DFT results

r²SCAN+U+rVV10 gives CaCl9Mn2Rb3 (space group #164) a mean Bader basin volume (Rb) of 28.9 Å³, a mean Bader basin volume (Ca) of 12.4 Å³, a mean Bader basin volume (Mn) of 11.0 Å³ and a mean Bader basin volume (Cl) of 31.5 Å³.

r²SCAN+U gives Ba2NpO6Pb (space group #12) a mean Bader basin volume (Ba) of 24.7 Å³, a mean Bader basin volume (Pb) of 20.3 Å³, a mean Bader basin volume (Np) of 13.8 Å³ and a mean Bader basin volume (O) of 15.1 Å³.

r²SCAN+U predicts that Sr3Fe2O6 (space group R-3c) has a mean Bader basin volume (Sr) of 16.0 Å³, a mean Bader basin volume (Fe) of 8.2 Å³ and a mean Bader basin volume (O) of 13.8 Å³.

DFT (r2SCAN) gives Mg6Ir3Zn (space group C2/m) a mean Bader basin volume (Mg) of 6.4 Å³, a mean Bader basin volume (Ir) of 37.3 Å³ and a mean Bader basin volume (Zn) of 24.4 Å³.

DFT (r2SCAN) predicts that Pd3Ag2S (space group P4132) has a mean Bader basin volume (Pd) of 16.4 Å³, a mean Bader basin volume (Ag) of 17.0 Å³ and a mean Bader basin volume (S) of 13.5 Å³.

DFT (r2SCAN) gives AlAu4YZn2 (space group #166) a mean Bader basin volume (Y) of 15.3 Å³, a mean Bader basin volume (Au) of 24.1 Å³, a mean Bader basin volume (Zn) of 13.2 Å³ and a mean Bader basin volume (Al) of 6.5 Å³.

DFT (r2SCAN) predicts that Ni5P2 (space group #185) has a mean Bader basin volume (Ni) of 9.8 Å³ and a mean Bader basin volume (P) of 12.6 Å³.

DFT (r2SCAN) predicts that Cu3Pt2Zn (space group #65) has a mean Bader basin volume (Pt) of 17.7 Å³, a mean Bader basin volume (Cu) of 10.9 Å³ and a mean Bader basin volume (Zn) of 10.7 Å³.

r²SCAN+rVV10 gives LuPS4 (space group #14) a mean Bader basin volume (Lu) of 13.9 Å³, a mean Bader basin volume (P) of 9.8 Å³ and a mean Bader basin volume (S) of 28.3 Å³.

DFT (r2SCAN) gives AlGa5 (space group #140) a mean Bader basin volume (Ga) of 19.5 Å³ and a mean Bader basin volume (Al) of 12.6 Å³.

DFT (r2SCAN) gives CeGe2IrRh (space group #129) a mean Bader basin volume (Ce) of 19.7 Å³, a mean Bader basin volume (Rh) of 19.3 Å³, a mean Bader basin volume (Ir) of 22.5 Å³ and a mean Bader basin volume (Ge) of 14.9 Å³.

r²SCAN+rVV10 gives CaSn2S4 (space group Pnma) a mean Bader basin volume (Ca) of 13.9 Å³, a mean Bader basin volume (Sn) of 20.9 Å³ and a mean Bader basin volume (S) of 33.4 Å³.

r²SCAN+rVV10 predicts that C6H12N2O5S (space group #2) has a mean Bader basin volume (C) of 9.6 Å³, a mean Bader basin volume (H) of 3.7 Å³, a mean Bader basin volume (O) of 16.5 Å³, a mean Bader basin volume (N) of 12.5 Å³ and a mean Bader basin volume (S) of 3.5 Å³.

DFT (r2SCAN) gives Cu9Sc2Zr (space group #166) a mean Bader basin volume (Sc) of 11.3 Å³, a mean Bader basin volume (Zr) of 15.5 Å³ and a mean Bader basin volume (Cu) of 14.6 Å³.

DFT (r2SCAN) predicts that CuGa3Sm (space group #107) has a mean Bader basin volume (Sm) of 19.3 Å³, a mean Bader basin volume (Cu) of 16.3 Å³ and a mean Bader basin volume (Ga) of 18.1 Å³.

r²SCAN+U predicts that murdochite-type MnNi6O8 (space group #225) has a mean Bader basin volume (Ni) of 8.6 Å³, a mean Bader basin volume (Mn) of 6.4 Å³ and a mean Bader basin volume (O) of 10.9 Å³.

DFT (r2SCAN) gives Fe2P3Se (space group Pm) a mean Bader basin volume (Fe) of 9.8 Å³, a mean Bader basin volume (P) of 15.2 Å³ and a mean Bader basin volume (Se) of 17.2 Å³.

r²SCAN+rVV10 predicts that AsK (space group #19) has a mean Bader basin volume (K) of 23.0 Å³ and a mean Bader basin volume (As) of 37.9 Å³.

DFT (r2SCAN) predicts that Al5GaZn (space group #123) has a mean Bader basin volume (Zn) of 22.8 Å³, a mean Bader basin volume (Ga) of 20.1 Å³ and a mean Bader basin volume (Al) of 15.3 Å³.

r²SCAN+U gives Fe16Ni7O32Zn (space group #1) a mean Bader basin volume (Zn) of 10.6 Å³, a mean Bader basin volume (Ni) of 8.4 Å³, a mean Bader basin volume (Fe) of 8.3 Å³ and a mean Bader basin volume (O) of 12.0 Å³.

DFT (r2SCAN) gives AsBrF3Rb (space group #2) a mean Bader basin volume (Rb) of 27.0 Å³, a mean Bader basin volume (As) of 15.7 Å³, a mean Bader basin volume (Br) of 41.0 Å³ and a mean Bader basin volume (F) of 15.9 Å³.

DFT (r2SCAN) predicts that CoMoNi (space group #44) has a mean Bader basin volume (Mo) of 13.5 Å³, a mean Bader basin volume (Co) of 11.4 Å³ and a mean Bader basin volume (Ni) of 11.5 Å³.

DFT (r2SCAN) predicts that LaCrAsO (space group P4/nmm) has a mean Bader basin volume (La) of 19.7 Å³, a mean Bader basin volume (Cr) of 13.8 Å³, a mean Bader basin volume (As) of 28.7 Å³ and a mean Bader basin volume (O) of 13.3 Å³.

r²SCAN+rVV10 predicts that Nb2Se8TaW (space group #44) has a mean Bader basin volume (Ta) of 13.6 Å³, a mean Bader basin volume (Nb) of 13.7 Å³, a mean Bader basin volume (W) of 15.1 Å³ and a mean Bader basin volume (Se) of 25.7 Å³.

DFT (r2SCAN) predicts that InIr4Sc3 (space group #166) has a mean Bader basin volume (Sc) of 9.3 Å³, a mean Bader basin volume (Ir) of 22.5 Å³ and a mean Bader basin volume (In) of 14.5 Å³.

r²SCAN+rVV10 gives Cl12GePb5 (space group #12) a mean Bader basin volume (Pb) of 24.5 Å³, a mean Bader basin volume (Ge) of 17.0 Å³ and a mean Bader basin volume (Cl) of 32.1 Å³.

DFT (r2SCAN) predicts that Se3V2 (space group #1) has a mean Bader basin volume (V) of 10.8 Å³ and a mean Bader basin volume (Se) of 27.9 Å³.

DFT (r2SCAN) predicts that Ti2MnPt2CuGa2 (space group P-4m2) has a mean Bader basin volume (Ti) of 9.7 Å³, a mean Bader basin volume (Mn) of 12.7 Å³, a mean Bader basin volume (Pt) of 22.0 Å³, a mean Bader basin volume (Cu) of 13.3 Å³ and a mean Bader basin volume (Ga) of 13.3 Å³.

r²SCAN+U gives KMnCl3 (space group Pm-3m) a mean Bader basin volume (K) of 23.1 Å³, a mean Bader basin volume (Mn) of 10.9 Å³ and a mean Bader basin volume (Cl) of 31.0 Å³.

DFT (r2SCAN) gives AuNd2OP2 (space group #12) a mean Bader basin volume (Nd) of 18.3 Å³, a mean Bader basin volume (Au) of 24.0 Å³, a mean Bader basin volume (P) of 23.4 Å³ and a mean Bader basin volume (O) of 13.7 Å³.

r²SCAN+rVV10 predicts that AgCs2S4V (space group #70) has a mean Bader basin volume (Cs) of 37.8 Å³, a mean Bader basin volume (Ag) of 21.7 Å³, a mean Bader basin volume (V) of 9.5 Å³ and a mean Bader basin volume (S) of 33.7 Å³.

DFT (r2SCAN) predicts that Nb2P2V3 (space group #12) has a mean Bader basin volume (Nb) of 15.6 Å³, a mean Bader basin volume (V) of 11.2 Å³ and a mean Bader basin volume (P) of 17.1 Å³.